Computed values

compound, theory, work of separation [J/m²], shortest distance across [Å]
"F4̄3m ZnSe (100)/I4̄2d ZnSiAs₂ (100) stack, lattice match 3", r2SCAN+rVV10, 2.41, 2.37